First-principles data

| formula | space group | system | functional | result |
|---|---|---|---|---|
| orthorhombic Rb<sub>2</sub>CmNb<sub>2</sub>O<sub>7</sub> | Cmcm, orthorhombic | - | r2SCAN | formation energy with SOC -2.824 eV atom⁻¹; density of states at the Fermi energy including spin-orbit interaction 0.08 per eV per atom |
| Pt3AlO2 | P3m1 | (0001) surface | r2SCAN | surface energy 1.44 J m⁻² |